Computed values

## CRe2SiY (Cmcm)
PET-MAD-S 1.6 (machine-learned potential) results
cell volume V (20 atoms): 309.5 Å³

## Ga3BP3As (Amm2)
PBEsol results
unit-cell volume (16 atoms): 293.8 Å³
volume per atom: 18.36 Å³

## copper gallium aluminum oxide Cu2GaAlO4 (P-3m1)
SevenNet-0+D3(BJ) (machine-learned potential) results
cell volume V: 84.23 Å³
number of formula units Z: 1
volume per atom: 10.53 Å³

## niobium vanadium cobalt boride NbV2Co4B7 (Cmcm)
PBE results
unit-cell volume (56 atoms): 492.2 Å³

## Ni3AgCuIn (P3m1)
PBEsol results
cell volume V: 78.14 Å³
number of atoms in the cell: 6

## Rb3SmTb2Te6 (C2/m)
r2SCAN+rVV10 results
unit-cell volume (24 atoms): 893.5 Å³

## BaAg2S2 (P-3m1)
MACE-MPA-0 (machine-learned potential) results
conventional cell volume: 124.0 Å³
number of atoms in the cell: 5

## Pd2AuTe6 (P-31c)
PBEsol results
cell volume: 437.7 Å³
number of formula units Z: 2
volume per atom: 24.32 Å³

## Dy-Mg-Rh compound DyMg2Rh3 (P-3m1)
r2SCAN results
unit-cell volume: 98.10 Å³
number of formula units Z: 1
volume per atom: 16.35 Å³

## scandium indium nitride ScInN2 (R-3m)
SevenNet-0 (machine-learned potential) results
volume of the conventional unit cell (hexagonal axes): 145.8 Å³
number of formula units Z: 3
volume per atom: 12.15 Å³

## Cl2Fe2O3Te (P2_1/m)
r2SCAN+U+rVV10 results
conventional cell volume: 270.4 Å³
number of formula units Z: 2

## Cd2MgO6Te (Fm-3m)
CHGNet 0.3.0 (machine-learned potential) results
cell volume: 487.3 Å³
number of formula units Z: 4